Computed values

compound & space group & system & method & remark & result & measured \\
\hline
SrHf(BO3)2 & R-3 & calculated at 600 K & r2SCAN & - & lattice thermal conductivity (a) 3.0 W/(m K); lattice thermal conductivity (b) 3.0 W/(m K); lattice thermal conductivity (c) 1.8 W/(m K) & - \\
CuCrHfS4 (copper chromium hafnium sulfide) & Imma & calculated at 300 K & r2SCAN & - & lattice thermal conductivity 6.8 W/(m K); isotopically pure lattice thermal conductivity 6.8 W/(m K); lattice thermal conductivity in 100 nm grains 3.2 W/(m K); lattice thermal diffusivity 3.4 mm²/s; isochoric heat capacity 2.00 MJ/(m³ K); heat capacity weighted anharmonic linewidth percent of frequency 1.8 & - \\
Sb2OSe2 & C2/m & at 300 K & r2SCAN+rVV10 & - & lattice thermal conductivity (a) 0.90 W/(m K); lattice thermal conductivity (b) 4.5 W/(m K); lattice thermal conductivity (c) 1.0 W/(m K) & - \\
SrCaMgSbP & Cmc2_1 & calculated at 300 K & r2SCAN+rVV10 & - & lattice thermal conductivity (a) 4.4 W/(m K); lattice thermal conductivity (b) 2.3 W/(m K); lattice thermal conductivity (c) 2.6 W/(m K) & - \\
Ca2NH & Fd-3m & at 300 K & r2SCAN & - & lattice thermal conductivity 9.2 W/(m K); isotopically pure lattice thermal conductivity 9.4 W/(m K); lattice thermal conductivity in 100 nm grains 5.3 W/(m K); lattice thermal diffusivity 4.7 mm²/s; isochoric heat capacity 1.97 MJ/(m³ K); heat capacity weighted anharmonic linewidth percent of frequency 2.0 & - \\
monoclinic LaTaO4 & P21/c & at 600 K & r2SCAN & - & lattice thermal conductivity 1.8 W/(m K); isotopically pure lattice thermal conductivity 1.8 W/(m K); lattice thermal conductivity in 100 nm grains 1.7 W/(m K); lattice thermal diffusivity 0.64 mm²/s; isochoric heat capacity 2.83 MJ/(m³ K); heat capacity weighted anharmonic linewidth percent of frequency 6.1 & - \\
LaGeBO5 & P3_1 & calculated at 300 K & r2SCAN & - & lattice thermal conductivity (a) 2.7 W/(m K); lattice thermal conductivity (b) 2.7 W/(m K); lattice thermal conductivity (c) 4.8 W/(m K) & - \\
CsGa3(SeO3)2F6 & P6_3mc & calculated at 300 K & r2SCAN & - & lattice thermal conductivity (a) 3.0 W/(m K); lattice thermal conductivity (b) 3.0 W/(m K); lattice thermal conductivity (c) 1.2 W/(m K) & - \\
dolomite CaMg(CO3)2 & - & calculated at 300 K & r2SCAN & - & lattice thermal conductivity 7.2 W/(m K); isotopically pure lattice thermal conductivity 7.2 W/(m K); lattice thermal conductivity in 100 nm grains 5.6 W/(m K); lattice thermal diffusivity 3.0 mm²/s; isochoric heat capacity 2.40 MJ/(m³ K); heat capacity weighted anharmonic linewidth percent of frequency 1.8 & thermal conductivity = 5.5 W/(m K) (dolomite, polycrystal, 298 K) \\
Sr4Ti5Si4O22 & C2/m & calculated at 600 K & r2SCAN & - & lattice thermal conductivity 2.5 W/(m K); isotopically pure lattice thermal conductivity 2.5 W/(m K); lattice thermal conductivity in 100 nm grains 2.3 W/(m K); lattice thermal diffusivity 0.83 mm²/s; isochoric heat capacity 3.06 MJ/(m³ K); heat capacity weighted anharmonic linewidth percent of frequency 5.5 & - \\
Ba7Ti(BO3)6 & R-3 & calculated at 600 K & r2SCAN & - & lattice thermal conductivity (a) 0.78 W/(m K); lattice thermal conductivity (b) 0.78 W/(m K); lattice thermal conductivity (c) 0.88 W/(m K) & - \\
NaPr2OsO6 (sodium praseodymium osmium oxide) & P2_1/c & calculated at 600 K & r2SCAN & - & lattice thermal conductivity (a) 2.0 W/(m K); lattice thermal conductivity (b) 2.1 W/(m K); lattice thermal conductivity (c) 1.8 W/(m K) & - \\
FeAs2O6 & C2/m & at 600 K & r2SCAN+U & - & lattice thermal conductivity (a) 9.9 W/(m K); lattice thermal conductivity (b) 9.6 W/(m K); lattice thermal conductivity (c) 4.5 W/(m K) & - \\
β-SbO2 & C2/c & calculated at 600 K & r2SCAN & - & lattice thermal conductivity (a) 5.2 W/(m K); lattice thermal conductivity (b) 4.3 W/(m K); lattice thermal conductivity (c) 5.6 W/(m K) & - \\
beta-Nb2C & - & calculated at 600 K & r2SCAN & metallic, and in good metals electrons carry most of the heat; by r2SCAN, their part is 20 W/(m K) at 300 K; the lattice part leaves out scattering by electrons, so may be too high & lattice thermal conductivity (a) 20 W/(m K); lattice thermal conductivity (b) 20 W/(m K); lattice thermal conductivity (c) 22 W/(m K) & - \\
V9S8 (vanadium sulfide) & P1 & calculated at 300 K & r2SCAN & - & lattice thermal conductivity (a) 9.2 W/(m K); lattice thermal conductivity (b) 6.6 W/(m K); lattice thermal conductivity (c) 9.2 W/(m K) & - \\
Sr5Bi3F (strontium bismuth fluoride) & I4/mcm & calculated at 300 K & r2SCAN+rVV10 & - & lattice thermal conductivity 0.73 W/(m K); isotopically pure lattice thermal conductivity 0.73 W/(m K); lattice thermal conductivity in 100 nm grains 0.62 W/(m K); lattice thermal diffusivity 0.61 mm²/s; isochoric heat capacity 1.20 MJ/(m³ K); heat capacity weighted anharmonic linewidth percent of frequency 2.8 & - \\
CrBON & Pmc21 & at 600 K & r2SCAN & - & lattice thermal conductivity (a) 18 W/(m K); lattice thermal conductivity (b) 7.3 W/(m K); lattice thermal conductivity (c) 7.8 W/(m K) & - \\
SrIn2Se4 (strontium indium selenide) & Cccm & calculated at 600 K & r2SCAN+rVV10 & - & lattice thermal conductivity 0.93 W/(m K); isotopically pure lattice thermal conductivity 0.93 W/(m K); lattice thermal conductivity in 100 nm grains 0.77 W/(m K); lattice thermal diffusivity 0.66 mm²/s; isochoric heat capacity 1.41 MJ/(m³ K); heat capacity weighted anharmonic linewidth percent of frequency 4.5 & - \\
BaBiO(AsO4) & P-1 & at 600 K & r2SCAN & - & lattice thermal conductivity (a) 1.3 W/(m K); lattice thermal conductivity (b) 1.5 W/(m K); lattice thermal conductivity (c) 1.1 W/(m K) & - \\
Na6MnSe4 (sodium manganese selenide) & P6_3mc & calculated at 300 K & r2SCAN+rVV10 & - & lattice thermal conductivity (a) 0.96 W/(m K); lattice thermal conductivity (b) 0.96 W/(m K); lattice thermal conductivity (c) 1.1 W/(m K) & - \\
Ho3CuSiS7 & P6_3 & calculated at 300 K & r2SCAN & - & lattice thermal conductivity 2.0 W/(m K); isotopically pure lattice thermal conductivity 2.0 W/(m K); lattice thermal conductivity in 100 nm grains 1.4 W/(m K); lattice thermal diffusivity 1.1 mm²/s; isochoric heat capacity 1.87 MJ/(m³ K); heat capacity weighted anharmonic linewidth percent of frequency 1.9 & - \\
SmSF & P4/nmm & at 300 K & r2SCAN & - & lattice thermal conductivity 5.5 W/(m K); isotopically pure lattice thermal conductivity 5.6 W/(m K); lattice thermal conductivity in 100 nm grains 3.8 W/(m K); lattice thermal diffusivity 2.5 mm²/s; isochoric heat capacity 2.18 MJ/(m³ K); heat capacity weighted anharmonic linewidth percent of frequency 2.2 & - \\
BiTeO4 & C2 & calculated at 600 K & r2SCAN & - & lattice thermal conductivity (a) 1.2 W/(m K); lattice thermal conductivity (b) 0.73 W/(m K); lattice thermal conductivity (c) 0.92 W/(m K) & - \\
ZnTiNb2O8 (zinc titanium niobium oxide) & P2 & calculated at 300 K & r2SCAN & - & lattice thermal conductivity (a) 3.4 W/(m K); lattice thermal conductivity (b) 1.9 W/(m K); lattice thermal conductivity (c) 4.5 W/(m K) & - \\
Na2Li2B2O5 & Cmcm & calculated at 300 K & r2SCAN & - & lattice thermal conductivity 2.7 W/(m K); isotopically pure lattice thermal conductivity 2.8 W/(m K); isochoric heat capacity 2.74 MJ/(m³ K) & - \\
MnPtTeO6 & P-31c & calculated at 300 K & r2SCAN+U & - & lattice thermal conductivity (a) 17 W/(m K); lattice thermal conductivity (b) 17 W/(m K); lattice thermal conductivity (c) 5.6 W/(m K) & - \\
6H-perovskite Ba3MgSb2O9 & - & calculated at 600 K & r2SCAN & - & lattice thermal conductivity (a) 1.7 W/(m K); lattice thermal conductivity (b) 1.7 W/(m K); lattice thermal conductivity (c) 1.9 W/(m K) & - \\
Sr2NiMoO6 & I4/m & at 300 K & r2SCAN+U & - & lattice thermal conductivity (a) 2.4 W/(m K); lattice thermal conductivity (b) 2.4 W/(m K); lattice thermal conductivity (c) 2.9 W/(m K) & - \\
GaAlN2 (gallium aluminum nitride) & Pmc2_1 & calculated at 300 K & r2SCAN & - & lattice thermal conductivity 140 W/(m K); isotopically pure lattice thermal conductivity 140 W/(m K); lattice thermal conductivity in 100 nm grains 34 W/(m K); lattice thermal diffusivity 55 mm²/s; isochoric heat capacity 2.48 MJ/(m³ K); heat capacity weighted anharmonic linewidth percent of frequency 0.31 & - \\
P-Cu2WS4 & - & calculated at 600 K & r2SCAN+rVV10 & - & lattice thermal conductivity (a) 4.7 W/(m K); lattice thermal conductivity (b) 4.7 W/(m K); lattice thermal conductivity (c) 0.83 W/(m K) & - \\
LaY3Sc4O12 (lanthanum yttrium scandium oxide) & Pm & calculated at 600 K & r2SCAN & - & lattice thermal conductivity (a) 1.9 W/(m K); lattice thermal conductivity (b) 1.7 W/(m K); lattice thermal conductivity (c) 1.9 W/(m K) & - \\